{"formula": "VOF", "sg": "P2/m", "xc": "r2SCAN+U", "theoretical density [g/cm³]": 4.42, "experiment": "VOF (rutile, P42/mnm): density 4.46 g/cm³ (directly observed density)"}
{"formula": "Ti6TlInN2", "sg": "P4/mmm", "case": "2 + 2 superlattice", "xc": "DFT-r2SCAN", "theoretical density [g/cm³]": 7.145, "average nearest-neighbour interatomic distance [Å]": 2.256, "cell length a [Å]": 4.230, "c lattice constant [Å]": 16.48, "mean nearest-neighbour (NN) distance of indium for a coordination number of 12 [Å]": 2.954, "mean nearest-neighbour (NN) distance of thallium for a coordination number of 12 [Å]": 2.976}
{"formula": "Ag3Mg4F12", "sg": "Im-3", "xc": "DFT-r2SCAN", "theoretical density [g/cm³]": 4.63, "E_compound − E_competing phases [meV/atom]": 22, "energy of cohesion [eV/atom]": 4.22, "Fermi-level density of states [per eV per atom]": 0.80}
{"formula": "amorphous In77Ga14Zr9 oxide", "xc": "r2SCAN+rVV10", "remark": "a learned potential made the glass", "density (d) [g/cm³]": 6.474, "E [GPa]": 104.579, "mean cation coordination number": 5.502, "avg. bond length [Å]": 2.125, "formation energy E_f [eV/atom]": -1.995}
{"formula": "alpha-LuAlB4", "xc": "DFT-r2SCAN", "theoretical density [g/cm³]": 6.95, "E_compound − E_competing phases [meV/atom]": -42, "energy of cohesion [eV/atom]": 5.99, "Fermi-level density of states [per eV per atom]": 0.12}
{"formula": "WC-type HfS", "xc": "r2SCAN+rVV10", "theoretical density [g/cm³]": 10.30, "E_compound − E_competing phases [meV/atom]": -175, "energy of cohesion [eV/atom]": 6.62, "Fermi-level density of states [per eV per atom]": 0.06}
{"formula": "Ba6Sr8Ni", "sg": "R-3", "xc": "DFT-r2SCAN", "theoretical density [g/cm³]": 3.07}
{"formula": "MgGa6Sn", "sg": "P4/mmm", "xc": "DFT-r2SCAN", "remark": "elastically unstable", "theoretical density [g/cm³]": 6.06}
{"formula": "Ba4IrO6", "sg": "R-3c", "xc": "r2SCAN+rVV10", "theoretical density [g/cm³]": 7.37, "E_compound − E_competing phases [meV/atom]": -12, "energy of cohesion [eV/atom]": 5.51}
{"formula": "amorphous Si0.55Al0.45O0.91N0.58", "xc": "r2SCAN+rVV10", "remark": "a learned potential made the glass", "density (d) [g/cm³]": 2.925, "E [GPa]": 167.137, "mean cation coordination number": 4.160, "avg. bond length [Å]": 1.759, "formation energy E_f [eV/atom]": -2.256}
{"formula": "Li3Cr4O8", "sg": "R-3m", "xc": "r2SCAN+U", "theoretical density [g/cm³]": 4.24, "E_compound − E_competing phases [meV/atom]": 40}
{"formula": "amorphous Hf48La37Al15 oxide", "xc": "r2SCAN+rVV10", "remark": "a learned potential made the glass", "density (d) [g/cm³]": 7.332, "E [GPa]": 105.653, "mean cation coordination number": 6.205, "avg. bond length [Å]": 2.231, "formation energy E_f [eV/atom]": -3.685}
{"formula": "Mn2ScO6", "sg": "P-31m", "xc": "r2SCAN+U", "theoretical density [g/cm³]": 4.51}
{"formula": "TaF3", "sg": "Pm-3m", "xc": "r2SCAN+rVV10", "theoretical density [g/cm³]": 5.64, "E_compound − E_competing phases [meV/atom]": 466, "energy of cohesion [eV/atom]": 5.39, "Fermi-level density of states [per eV per atom]": 0.47}
{"formula": "SrMg2Pd", "sg": "Cmcm", "xc": "optB86b-vdW", "theoretical density [g/cm³]": 4.06, "E_compound − E_competing phases [meV/atom]": -15, "Fermi-level density of states [per eV per atom]": 0.58}
{"formula": "Ag5PdSn2", "sg": "R3m", "xc": "DFT-PBEsol", "theoretical density [g/cm³]": 10.32, "average nearest-neighbour interatomic distance [Å]": 2.812, "cell length a [Å]": 4.646, "c lattice constant [Å]": 22.81, "mean distance d_avg of the 8 nearest atoms from the Pd site [Å]": 2.822}
{"formula": "Ca5(BO3)3F", "sg": "Cm", "xc": "DFT-r2SCAN", "theoretical density [g/cm³]": 2.91, "E_compound − E_competing phases [meV/atom]": 4, "energy of cohesion [eV/atom]": 6.31}
{"formula": "La2IrAuZn4", "sg": "Amm2", "xc": "DFT-r2SCAN", "remark": "elastically unstable", "theoretical density [g/cm³]": 9.59}
{"formula": "ScTaTiFe3", "sg": "I4/mmm", "xc": "DFT-r2SCAN", "theoretical density [g/cm³]": 8.819, "average nearest-neighbour interatomic distance [Å]": 2.572, "cell length a [Å]": 4.261, "c lattice constant [Å]": 18.30, "mean nearest-neighbour (NN) distance of titanium for a coordination number of 8 [Å]": 2.574, "mean nearest-neighbour (NN) distance of tantalum for a coordination number of 8 [Å]": 2.573}
{"formula": "amorphous Hf84La16 oxide", "xc": "r2SCAN+rVV10", "remark": "a learned potential made the glass", "density (d) [g/cm³]": 8.850, "E [GPa]": 140.373, "mean cation coordination number": 6.507, "avg. bond length [Å]": 2.178, "formation energy E_f [eV/atom]": -3.754}
{"formula": "B1 ThC", "xc": "DFT-HSE06", "theoretical density [g/cm³]": 10.57, "E_compound − E_competing phases [meV/atom]": 11, "experiment": "density 10.67 g/cm³ (NaCl type, X-ray density)"}
{"formula": "HgZn2Te3", "sg": "C222_1", "xc": "DFT-r2SCAN", "theoretical density [g/cm³]": 6.444, "average nearest-neighbour interatomic distance [Å]": 2.681, "cell length a [Å]": 6.275, "cell length b [Å]": 18.74, "c lattice constant [Å]": 6.260, "mean distance d_avg of the 4 nearest atoms from the Hg site [Å]": 2.827}
{"formula": "PtCd3", "sg": "I4/mmm", "xc": "DFT-r2SCAN", "theoretical density [g/cm³]": 11.96, "average nearest-neighbour interatomic distance [Å]": 2.925, "cell length a [Å]": 4.136, "c lattice constant [Å]": 8.638, "mean distance d_avg of the 12 nearest atoms from the Cd site [Å]": 2.968}
{"formula": "Ti2Ta3Nb2S2", "sg": "I4/mmm", "xc": "DFT-r2SCAN", "theoretical density [g/cm³]": 9.41, "E_compound − E_competing phases [meV/atom]": 54, "energy of cohesion [eV/atom]": 6.46, "Fermi-level density of states [per eV per atom]": 0.77}